Calculated properties

monoclinic BaCa2I8Sn [#10]
functional: r²SCAN+rVV10
quadrupole coupling size (Ca): 0.452 MHz
highest NQR line (Ca): 0.092 MHz
field gradient Vzz (Sn): 3.42 ×10²¹ V/m²
field gradient's asymmetry (Sn): 0.40

tetragonal Bi2ClO4Pr [#123]
functional: DFT-r2SCAN
quadrupole coupling size (O): 4.74 MHz
highest NQR line (O): 1.27 MHz
field gradient Vzz (Cl): -0.58 ×10²¹ V/m²
field gradient's asymmetry (Cl): 0.00
quadrupole coupling size (Cl): 1.14 MHz
highest NQR line (Cl): 0.571 MHz

KSbBr2F4 [P42/m]
functional: DFT-r2SCAN
quadrupole coupling size (Sb): 79.0 MHz
highest NQR line (Sb): 23.6 MHz
field gradient Vzz (Br): 53.8 ×10²¹ V/m²
field gradient's asymmetry (Br): 0.04
quadrupole coupling size (Br): 401 MHz
highest NQR line (Br): 201 MHz

orthorhombic MnPd8Zn2 [#71]
functional: DFT-r2SCAN
quadrupole coupling size (Zn): 2.55 MHz
highest NQR line (Zn): 0.686 MHz

tetragonal Ag2AlScTe4 [#82]
functional: r²SCAN+rVV10
quadrupole coupling size (Al): 0.265 MHz
highest NQR line (Al): 0.079 MHz
field gradient Vzz (Te): 17.8 ×10²¹ V/m²
field gradient's asymmetry (Te): 0.52

trigonal CCrGaNb [#164]
functional: DFT-r2SCAN
quadrupole coupling size (Cr): 3.61 MHz
highest NQR line (Cr): 1.81 MHz
field gradient Vzz (Ga): -14.3 ×10²¹ V/m²
field gradient's asymmetry (Ga): 0.00
quadrupole coupling size (Ga): 59.1 MHz
highest NQR line (Ga): 29.5 MHz

monoclinic As3GeS2Y6 [#12]
functional: DFT-r2SCAN
quadrupole coupling size (S): 1.39 MHz
highest NQR line (S): 0.761 MHz

rhombohedral Cs3F8HgK3 [#166]
functional: DFT-r2SCAN
quadrupole coupling size (K): 3.30 MHz
highest NQR line (K): 1.69 MHz

CuCoS4 [P21/c]
functional: DFT-r2SCAN
quadrupole coupling size (Co): 23.3 MHz
highest NQR line (Co): 4.91 MHz

hexagonal CaCuGe [#194]
functional: DFT-r2SCAN
quadrupole coupling size (Cu): 25.1 MHz
highest NQR line (Cu): 12.5 MHz
field gradient Vzz (Ge): 3.34 ×10²¹ V/m²
field gradient's asymmetry (Ge): 0.00
quadrupole coupling size (Ge): 15.8 MHz
highest NQR line (Ge): 2.64 MHz

hexagonal BMg3Rh3Zn2 [#189]
functional: DFT-r2SCAN
quadrupole coupling size (B): 0.141 MHz
highest NQR line (B): 0.071 MHz

trigonal Be2F8NaTl3 [#164]
functional: DFT-r2SCAN
quadrupole coupling size (Be): 0.184 MHz
highest NQR line (Be): 0.092 MHz

tetragonal CuLa2O12Sr2Ti3 [#123]
functional: r²SCAN+U
quadrupole coupling size (La): 9.69 MHz
highest NQR line (La): 2.08 MHz
field gradient Vzz (Cu): -8.44 ×10²¹ V/m²
field gradient's asymmetry (Cu): 0.00
quadrupole coupling size (Cu): 44.9 MHz
highest NQR line (Cu): 22.4 MHz

SrGaGeH [P3m1]
functional: DFT-r2SCAN
quadrupole coupling size (Ga): 19.3 MHz
highest NQR line (Ga): 9.65 MHz
field gradient Vzz (Ge): -8.04 ×10²¹ V/m²
field gradient's asymmetry (Ge): 0.00
quadrupole coupling size (Ge): 38.1 MHz
highest NQR line (Ge): 6.35 MHz

TiRh6Al [P4/mmm]
functional: DFT-r2SCAN
quadrupole coupling size (Al): 0.587 MHz
highest NQR line (Al): 0.176 MHz

Hf2Mn5B4 [Fmmm]
functional: DFT-r2SCAN
quadrupole coupling size (B): 1.29 MHz
highest NQR line (B): 0.738 MHz